DFT results

* SrLaZnRuO6 (Pc, #7): DFT-r2SCAN (remark: without LO-TO splitting) highest Γ-point phonon frequency 711 cm-1
* ZrAu3 intermetallic (Pmmn, #59), (010) face, ZrAu termination above 2 Au: DFT-r2SCAN WF 3.64 eV